## Na2RaCoV2O8 (space group P-3)
HSE06 results
theoretical least direct gap: 3.98 eV
theoretical band gap with spin-orbit coupling: 3.72 eV